Calculated properties

Compound	Symmetry	Method	Result
HfCu2	No. 191	r2SCAN	density 11.44 g/cm³; energy above competing phases 42 meV/atom; cohesive energy 4.86 eV/atom; states at Fermi level 0.41 per eV per atom
ordered Ta0.25Nb0.75W0.5Mo0.5	No. 107	r2SCAN	density 12.65 g/cm³; mean distance to the nearest neighbour 2.785 Å; lattice constant a 4.556 Å; lattice constant c 12.89 Å; mean distance from Ta to its 8 nearest neighbours 2.791 Å; mean distance from Nb to its 8 nearest neighbours 2.790 Å